First-principles data

Cd$_2$ZnTe$_3$ (P1), substitutional Se impurity at the Te site (site 6 of 6), 1 out of 12
functional: HSE06
computed largest spacing between adjacent energy levels near the Fermi level: 1.532 eV
computed occupied-unoccupied gap: 1.532 eV

MgFeSiO4 (Pnma)
functional: r2SCAN+U shifted to the HSE06 gap
static index of refraction (electronic only): 1.74
high-frequency relative permittivity: 3.01
refractive index at 589 nm: 1.76
long-wavelength Δn: 0.015
Δn(589 nm): 0.015
Abbe coefficient: 51

MgInBr3 (Pnma)
functional: r2SCAN+rVV10
magnetization M: 0.00 μB per atom

Ca$_3$Ga$_2$P$_4$ (C2/c), substitutional Eu impurity at the Ca site, Wyck. 4e, frac. coords [0, 0.1, 0.25]
functional: r2SCAN with HSE06 band edges
number of unpaired electrons (q = +1): 6
number of unpaired electrons (q = 0): 7

Sc$_6$IrGe$_2$ (P$\bar{6}$2m)
functional: r²SCAN
real part of the dielectric function at 633 nm: 2.7
imaginary part of the dielectric constant at a wavelength of 633 nm: 12

Ba$_3$GaN$_3$ (P6$_3$/m)
functional: r²SCAN
electron density-of-states effective mass: 0.30 m0
electron effective density of states (Nc) at 300 K: 4.1e+18 per cm³
energy separation between the two lowest conduction bands: 1.05 eV
effective mass of holes: 1.3 m0
valence band DOS mass: 5.0 m0
effective density of states at the valence band edge at 300 K: 2.8e+20 per cm³

Ge0.929Hf0.071O2 (P42/mnm), random alloy
functional: HSE06
computed bandgap: 3.75 eV

Mg$_{16}$Cu$_9$Si$_2$ (P312), nonmagnetic calculation
functional: r²SCAN
volume: 16.9 Å³ per atom

Ba$_3$InAs$_3$ (Pnma)
functional: r2SCAN and r2SCAN+rVV10
high-frequency relative permittivity: 9.28
ionic dielectric constant ε$_{ion}$: 8.49
refractive index: 3.05
birefringence Δn: 0.276
R (below E$_g$): 0.256
electronic contribution to the polarizability: 40.8 Å³ per formula unit

Cu$_3$Sn (I4/mmm)
functional: PBEsol
near-Fermi-level density of states (DOS, window half-width ≈ 0.2 eV): 0.237 states/eV per atom

TlTmTe$_2$ (R$\bar{3}$m)
functional: r2SCAN+rVV10
Δa/a (%) per 1% ΔV/V: 0.34
percent change in lattice parameter c per 1% change in volume: 0.32

L21 TiCu$_2$Al, substitutional Au impurity at the Al site, 1 out of 8
functional: HISS
near-Fermi-level density of states (DOS, window half-width ≈ 0.4 eV): 0.261 states/eV per atom

CuAu-I InAlAs$_2$, native As interstitial
functional: r2SCAN+rVV10 with HSE06 band edges
(+1/0) CTL above the VBM: 0.74 eV
(+1/0) CTL below the CBM: 0.79 eV
(0/−1) CTL above the VBM: 0.91 eV
(0/−1) CTL below the CBM: 0.61 eV

C$_{16}$H$_{12}$CdN$_{10}$O$_6$ (P$\bar{1}$)
functional: r2SCAN+rVV10
EFG tensor eigenvalue V$_{zz}$ for Cd: 6.15 ×10²¹ V/m²
Cd-site field-gradient asymmetry parameter: 0.36

BeSiP2 (I-42d)
functional: r2SCAN + spin-orbit coupling
intrinsic Seebeck coefficient along the a axis at 900 K: -56 uV/K
Seebeck tensor component S$_{cc}$ at 900 K without doping: -70 uV/K

lanthanum oxyselenide (La$_2$O$_2$Se) (I4/mmm)
functional: r²SCAN
effective mass of holes in the a–b plane: 0.60 m0
hole effective mass along the c axis: 2.5 m0